First-principles data

Crystal & Symmetry & Theory & Result \\
\hline
orthorhombic Ca1 Mn1 O3 & No. 62 & r2SCAN+U & mean Ca on-site force constant 136 N/m; mean Mn on-site force constant 393 N/m; mean O on-site force constant 200 N/m \\
monoclinic H3 K1 N1 O3 P1 & No. 14 & r2SCAN & mean K on-site force constant 44 N/m; mean P on-site force constant 1024 N/m; mean O on-site force constant 337 N/m; mean N on-site force constant 836 N/m; mean H on-site force constant 234 N/m \\
monoclinic ordered ZnTe$_{0.5}$Se$_{0.5}$ & No. 8 & r2SCAN+rVV10 & mean Zn on-site force constant 95 N/m; mean Te on-site force constant 136 N/m; mean Se on-site force constant 132 N/m \\
orthorhombic O6 Pt3 Zn1 & No. 65 & r2SCAN & mean Zn on-site force constant 82 N/m; mean Pt on-site force constant 598 N/m; mean O on-site force constant 287 N/m \\
tetragonal ordered Mg$_{0.5}$Hg$_{0.5}$Se & No. 115 & r2SCAN+rVV10 & mean Mg on-site force constant 96 N/m; mean Hg on-site force constant 70 N/m; mean Se on-site force constant 112 N/m \\
Ca2SnMoO6 & P21/c & r2SCAN & mean Ca on-site force constant 123 N/m; mean Sn on-site force constant 411 N/m; mean Mo on-site force constant 427 N/m; mean O on-site force constant 183 N/m \\
monoclinic O12 Ru2 Y5 & No. 12 & r2SCAN & mean Y on-site force constant 220 N/m; mean Ru on-site force constant 562 N/m; mean O on-site force constant 193 N/m \\
monoclinic C$_{16}$H$_{14}$K$_2$N$_6$O$_5$ & No. 5 & r2SCAN+rVV10 & mean K on-site force constant 43 N/m; mean C on-site force constant 806 N/m; mean O on-site force constant 434 N/m; mean N on-site force constant 646 N/m; mean H on-site force constant 232 N/m \\